{"formula": "Nb2W2CN3", "sg": "#25", "xc": "PET-OMAD-S (machine-learned potential)", "frequency of the lowest Γ-point optical mode (negative values denote imaginary frequencies) [cm⁻¹]": 104.8}